Sr5MgGa2 [I4/mcm] by r²SCAN -> intraband plasma frequency 2.16 eV, root-mean-square Fermi velocity 2.84 ×10⁵ m/s, ρ_0 × λ 32.2 ×10⁻¹⁶ Ω m², ω_p,min 1.81 eV, largest principal plasma frequency 2.32 eV, product of resistivity and electron mean free path along the most favourable axis 28.7 ×10⁻¹⁶ Ω m²
La3FeBi [P63/mmc] by r2SCAN+rVV10 -> La–Fe nearest-neighbor distance 2.69 angstrom, La–Bi nearest-neighbor distance 3.61 angstrom
orthorhombic SnSr3O4 [No. 38] by r²SCAN -> lowest zone-center optical phonon frequency (negative if imaginary) -238.3 cm⁻¹
K2NiF4-type CoK2F4(001) slab by r²SCAN -> surface ionization potential 3.28 eV
monoclinic TaLi3O4 [No. 13] by r²SCAN -> ΔH_f -2.71 eV atom⁻¹
orthorhombic InCu2Sr2 [No. 71] by GGA-PBEsol -> D_calc 5.64 g/cm3, decomposition energy (negative if stable) 37 meV atom⁻¹, DOS at E_F 0.62 per eV per atom
Cs2TlScBr6 [R-3] by r2SCAN+rVV10 -> average net Bader charge per Cs atom 0.87 e, average net Bader charge per Tl atom 0.68 e, average net Bader charge per Sc atom 1.92 e, average net Bader charge per Br atom -0.73 e
triclinic C15H11FO [No. 2] by r2SCAN+rVV10 -> n-type DOS effective mass 9.2 m₀, conduction-band effective DOS at 300 K 7e+20 cm^-3, E_CB2 − E_CB1 0.33 eV, hole eff. mass 7.3 m₀, m*_DOS,h 7.7 m₀, effective valence band density of states (300 K) 5.4e+20 cm^-3
monoclinic Cd2Cs2Po2S [No. 12] by r2SCAN+rVV10 -> S 3p orbital occupancy per atom 5.4, normalized first moment of the occupied S 3p projected density of states about the VBM -1.32 eV
orthorhombic Al4Pd2ScY [No. 38] by r²SCAN -> ΔH_f -0.82 eV atom⁻¹
tetragonal Ru2YGeSi [No. 107] by r²SCAN -> bulk modulus B 153 GPa
gamma-MoBi2O6(100) slab, top layer O (out of 3 O), then 2 O (out of 3 O) and O by r²SCAN -> azimuthally averaged tensile surface stress 0.3 N/m
MnMo2F12 [P-1], (001) surface, ending in F over F and F, from the bulk band edges by r2SCAN+U+rVV10 -> surface ionization potential 7.71 eV
rhombohedral NiTeF6 [No. 148] by r2SCAN+U -> n-type DOS effective mass 8.5 m₀, conduction-band effective DOS at 300 K 6.2e+20 cm^-3, CB1–CB2 separation within the CBM spin channel 0.05 eV, hole eff. mass 3.7 m₀, m*_DOS,h 4.9 m₀, effective valence band density of states (300 K) 2.7e+20 cm^-3
Sr0.5Ba0.5ZrO3/Ca0.5Ba0.5HfO3 heterojunction, pseudomorphic on Ca0.5Ba0.5HfO3(001) by a dielectric-dependent hybrid + SOC (remark: this method failed a lab check: barrier for electrons) -> CBM of the second layer relative to the first layer 0.485 eV
orthorhombic Ir2Ru3W3 [No. 47] by r²SCAN -> cell volume per atom 14.5 Å³ per atom
La2PdGa3 [Fmmm] by r²SCAN -> elastic constant C44 39.0 GPa
tetragonal Ga2Rh2ZrHfMg2 [No. 115] by GAM -> N(E) within ~0.2 eV of E_F 0.533 states/eV per atom
tetragonal BiIn2Ni4Ti4Sb [No. 82] by HSEsol -> cell volume per atom 16.8 Å³ per atom
MnInO2(BO3) [P3] by r2SCAN+U -> maximum atomic magnetic moment μ_max 2.74 μ_B, magnetisation μ_0M 0.00 T, lowest energy among non-FM spin configurations, referenced to FM -9 meV per magnetic atom
orthorhombic AlCoRuTa [No. 47] by MACE-MPA-0 (machine-learned potential) -> lowest zone-center optical phonon frequency (negative if imaginary) 118.7 cm⁻¹
chalcopyrite AlAgTe2 by r2SCAN+rVV10 -> static dielectric constant κ 9.4
rhombohedral VMgO2 [No. 166] by r2SCAN+U -> magnetic moment per atom 0.00 μB per atom
monoclinic In4MnZnS8 [No. 8] by r2SCAN+rVV10 -> cell volume per atom 23.1 Å³ per atom